formula, symmetry, system, theory, remark, result
Pt2IrO6, "P42/mnm, #136", -, r²SCAN, -, magnetic moment 0.00 μB per atom
Ba3As14, "P21/c, #14", "arsenic vacancy (V_As), site 4e at 0.34 0.72 0.72", r2SCAN+rVV10 with HSE06 band edges, further charges may be stable, unpaired electrons (charge +1) 0.00; unpaired electrons (charge 0) 1; unpaired electrons (charge -1) 0.00; unpaired electrons (charge -3) 0.00
C14H16Cl2PtS2, "P-1, #2", -, r2SCAN+rVV10, -, energy above hull 126 meV/atom; cohesive energy 4.69 eV/atom; density 2.22 g/cm³; formation energy with spin-orbit coupling -0.111 eV/atom
InAl2P2Sb, Cm, -, B1WC, -, calculated band gap 1.79 eV
Sr3Fe2O4Cl2, I4/mmm, at 300 K, r2SCAN+U, -, frequency below which heat is carried (50%) 86 cm-1; frequency below which heat is carried (90%) 292 cm-1
Ta4CN3, "Pm, #6", -, r2SCAN+SOC, -, calculated band gap 0.00 eV
LaTi3O7, "P21/m, #11", -, r2SCAN+U, -, elastic constant (C44) 75.0 GPa; elastic constant (C55) 71.3 GPa; elastic constant (C66) 80.0 GPa; elastic constant (C15) 13.9 GPa; elastic constant (C25) -12.3 GPa; elastic constant (C35) 5.2 GPa
Mo2TaW2N5, "P3m1, #156", -, HSE06, -, density of states within about 0.2 eV of the Fermi level 0.370 states/eV per atom